rhombohedral RbLuO$_{2}$ (R-3m); PBE; unit cell volume (hexagonal axes) 200.6 Å³; number of atoms in the cell 12
cubic Sc$_{3}$O$_{4}$ (Fd-3m); r²SCAN; unit cell volume 694.4 Å³; number of formula units Z 8